{"formula": "CaAu₂Ga₈", "sg": "I4/mmm", "xc": "PBEsol", "net moment [μB/formula unit]": 0.00}